Crystal, Symmetry, Functional, Result, measured
orthorhombic Ge2 Pr3 Ru2, "Pbcm, orthorhombic", r²SCAN, energy above hull 11 meV/atom; states at Fermi level 0.36 per eV per atom; unenhanced Sommerfeld coefficient 5.88 mJ/(mol K²); density 8.07 g/cm³, -
orthorhombic La1 N2 Ti1, "Pmmn, orthorhombic", r²SCAN, energy above hull 22 meV/atom; cohesive energy 6.26 eV/atom; states at Fermi level 0.39 per eV per atom; unenhanced Sommerfeld coefficient 3.64 mJ/(mol K²); density 6.37 g/cm³, -
orthorhombic Ga5 U3, "Cmcm, orthorhombic", r²SCAN, energy above hull 34 meV/atom; cohesive energy 4.15 eV/atom; states at Fermi level 0.67 per eV per atom; unenhanced Sommerfeld coefficient 12.64 mJ/(mol K²); density 10.31 g/cm³; formation energy with spin-orbit coupling -0.329 eV/atom, "density = 10.726 g/cm³ (Pu3Pd5 type, nearly single-phase sample)"
monoclinic Co1 Pt2 Y6, "P2₁/c, monoclinic", r²SCAN, energy above hull 63 meV/atom; cohesive energy 5.17 eV/atom; states at Fermi level 0.81 per eV per atom; unenhanced Sommerfeld coefficient 17.19 mJ/(mol K²); density 6.98 g/cm³; formation energy with spin-orbit coupling -0.623 eV/atom, -